Computed values

Q: What does r2SCAN+rVV10 give for Sr3In2Bi4 in C2/c?
A: The volume is 36 A^3/atom.

Q: What does r²SCAN give for WNbInN₄ in Imm2?
A: The crystal density is 8.53 g cm⁻³, the formation energy with respect to competing phases is 102 meV/atom, the cohesion energy is 5.67 eV per atom and the DOS at the Fermi level is 0.20 per eV per atom.

Q: What does r²SCAN give for Ag₂PdBa₄ in C2/m?
A: The Vzz(Pd) is -2.47 ×10²¹ V/m², the EFG asymmetry parameter η at the Pd site is 0.33, the magnitude of CQ(Pd) is 39.4 MHz, the highest nuclear quadrupole resonance frequency of palladium is 11.6 MHz, the Vzz(Ag) is 6.73 ×10²¹ V/m² and the EFG asymmetry parameter η at the Ag site is 0.35.

Task: estimate the r2SCAN+rVV10 result for Fm3̄m HgF₂(111)/F4̄3m GaAs(111)B, lattice match 2.
Answer: ideal work of separation 1.97 J/m2, smallest cross-interface atomic separation 1.87 angstrom and interface dipole 1.31 eV

Q: What does HSE06 give for ZrMgNa₂Se₄ in P2/m?
A: The theoretical smallest direct band-gap energy Eg,dir is 1.47 eV, the theoretical band gap in the presence of spin-orbit coupling is 1.32 eV and the theoretical direct band gap with SOC is 1.32 eV.

Task: estimate the r2SCAN+rVV10 result for Bi₂Sn₂Po₅ in P3̄m1.
Answer: real permittivity ε′ at 633 nm -32 and imaginary part of the dielectric constant at a wavelength of 633 nm 43

Q: What does r2SCAN+rVV10 give for HgAgTlCl₅ in C2/c?
A: The Tl 6s partial density of states at the Fermi level per eV per Tl atom is 0.026, the Tl 6p partial density of states at the Fermi level per eV per Tl atom is 0.004, the Ag 4d partial density of states at the Fermi level per eV per Ag atom is 0.24, the Hg 5d partial density of states at the Fermi level per eV per Hg atom is 0.023 and the Cl 3p partial density of states at the Fermi level per eV per Cl atom is 0.12.

Task: estimate the r2SCAN + spin-orbit coupling result for electrons in Cu2GaAlSe2S2 in C2.
Answer: thermopower at 300 K for a doping level of 1e+18 cm⁻³ -276 μV K⁻¹, thermopower at 300 K for a doping level of 1e+19 cm⁻³ -110 μV K⁻¹ and thermopower at 300 K for a doping level of 1e+20 cm⁻³ -32 μV K⁻¹